DFT results

[PBEsol with spin–orbit coupling] HfRh4Zn2In in P4/mmm: plasma frequency along the a axis = 3.5 eV, plasma energy along the c axis = 3.6 eV